BaYPd2P2 (space group P-3m1, #164) by r2SCAN => elastic constant (C11) 173 GPa, elastic constant (C12) 92.1 GPa, elastic constant (C13) 48.4 GPa, elastic constant (C33) 136 GPa, elastic constant (C44) 36.8 GPa, elastic constant (C14) 4.7 GPa